At the r2SCAN with HSE06 band edges level, a S-for-O substitution in α-gallium orthophosphate (P3<sub>1</sub>21) (Wyckoff position 6c at (0.13, 0.73, 0.8), growth conditions giving the defect its lowest formation energy) shows a formation energy at the VBM for charge state +2 of -1.32 eV, a formation energy at the VBM for charge state +1 of -0.77 eV and a formation energy at the VBM for charge state 0 of 0.87 eV.
According to r2SCAN with HSE06 band edges, interstitial H in Ba<sub>3</sub>SrSb<sub>2</sub>O<sub>9</sub> (P-1) (under the most favorable growth conditions for the defect) has a formation energy at the VBM for charge state +1 of -2.18 eV and a formation energy at the VBM for charge state -1 of 5.27 eV.
At the r2SCAN with HSE06 band edges level, an O vacancy in CaZr<sub>2</sub>TeO<sub>8</sub> (Cmmm) (Wyckoff 4i, x = 0, y = 0.32, z = 0, growth conditions giving the defect its lowest formation energy) shows a formation energy at the VBM for charge state +2 of -2.04 eV and a formation energy at the VBM for charge state 0 of 3.95 eV.
According to r2SCAN with HSE06 band edges, a Mg-for-Ga substitution in Na<sub>8</sub>Ga<sub>2</sub>O<sub>7</sub> (P2<sub>1</sub>/c) (4e site, x = 0.19, y = 0.72, z = 0.15, in the growth limit that most favours the defect) (remark: further charges may be stable) has a formation energy at the VBM for charge state -1 of 2.37 eV.